Simulation summary

| Formula | Symmetry | Functional | Cell volume per atom [Å3/atom] |
|---|---|---|---|
| Cs2RbAlF6 | Fm-3m | TM | 18.0 |
| TaSiNi12Ga2 | I4/mmm | MACE-MPA-0 (machine-learned potential) | 11.5 |